Ba2CdAs2 (P-4m2) by PBE => conventional cell volume (5 atoms) 165.1 Å³, volume per atom 33.02 Å³
ordered Rb0.5K0.5Cl (P4/mmm) by PBE => unit cell volume (8 atoms) 240.8 Å³, volume per atom 30.10 Å³
MnPdPt2O6 (Cmmm) by r2SCAN+U => conventional cell volume (Z = 2) 227.4 Å³
TlCu2S2 (Pnma) by r2SCAN => volume of the conventional unit cell (Z = 4) 371.4 Å³
Ca3HfZr2Sb6 (Cm) by SG4 => unit cell volume 657.2 Å³, number of formula units Z 2
BaCa2Bi3 (Cmmm) by rev-vdW-DF2 => conventional cell volume 1165 Å³, number of atoms in the cell 24
SnBiSbTe4 (C2/m) by rev-vdW-DF2 => volume of the conventional unit cell 934.4 Å³, number of formula units Z 4
CuSnO2 (P4/nmm) by SevenNet-l3i5 (machine-learned potential) => volume of the unit cell (8 atoms) 132.2 Å³
BiSbSeTe2 (R3m) by MACE-MPA-0+D3(BJ) (machine-learned potential) => unit cell volume (hexagonal axes, 15 atoms) 465.0 Å³
SnPb3Cl4I4 (P1) by LDA => cell volume (Z = 1) 390.1 Å³
Ga4BAs3Sb2 (Cm) by r2SCAN => unit-cell volume 458.5 Å³, number of formula units Z 2, volume per atom 22.92 Å³
Na2PdSe2 (Cmc2_1) by optB86b-vdW => cell volume (Z = 4) 448.4 Å³, volume per atom 22.42 Å³
CdAlSiAs3 (P31) by r2SCAN => conventional cell volume 425.3 Å³, number of atoms in the cell 18
NbV2Si6 (C222) by PBE => unit cell volume (18 atoms) 243.8 Å³, volume per atom 13.55 Å³
SrZrGe2O7 (C2) by r2SCAN => cell volume 306.6 Å³, number of formula units Z 2
PtCu2Al (Pmm2) by r2SCAN => conventional cell volume (Z = 1) 52.19 Å³